According to r2SCAN+rVV10, FeScGeSe5 in #160 has a formation energy per atom of -0.70 eV atom⁻¹.
At the revPBE level, TlInP2Se6 in P-1 (remark: it relaxed far from the starting structure) shows a formation energy per atom of -0.28 eV atom⁻¹.
According to PBEsol, C10H34N4Li2O22P4 in #2 (remark: doubtful: it includes the strain energy of another functional's geometry) has a formation energy per atom of -0.99 eV atom⁻¹.
At the r2SCAN+rVV10 level, C12H6F4 in #2 shows a formation energy per atom of -0.20 eV atom⁻¹.
According to RPA@r2SCAN, Nb5Cr in P4/mmm has a formation energy per atom of 0.05 eV atom⁻¹.
At the r2SCAN+rVV10 level, Tl2PdSe2 in #55 shows a formation energy per atom of -0.43 eV atom⁻¹.
According to HSE06, VNi2Si3 in #72 (remark: doubtful: it includes the strain energy of another functional's geometry) has a formation energy per atom of -0.25 eV atom⁻¹.
According to r²SCAN, GaAl(PO4)2 in C2 has a formation energy per atom of -2.58 eV atom⁻¹.
According to LDA, KBH4 in #137 has a formation energy per atom of -0.48 eV atom⁻¹. In experiments on KBH4 (Fm-3m), the formation enthalpy is -227.4 kJ/mol (298 K).
At the HSE06 level, TiMo2Si3C6 in #156 (remark: doubtful: it includes the strain energy of another functional's geometry) shows a formation energy per atom of 0.04 eV atom⁻¹.
According to r²SCAN, LaNi2Ga3 in P6/mmm has a formation energy per atom of -0.57 eV atom⁻¹.
At the revPBE level, Cs3Bi2I6Cl3 in #164 (remark: it relaxed far from the starting structure) shows a formation energy per atom of -1.13 eV atom⁻¹.
According to PBEsol, Al4BSb5 in #44 has a formation energy per atom of 0.05 eV atom⁻¹.
At the BLYP level, Ba2HgS5 in #62 shows a formation energy per atom of -1.17 eV atom⁻¹.
At the HSE06 level, LiZn2InTe4 in #82 shows a formation energy per atom of -0.69 eV atom⁻¹.
At the r²SCAN level, Mo2AlGe3 in P1 shows a formation energy per atom of -0.19 eV atom⁻¹.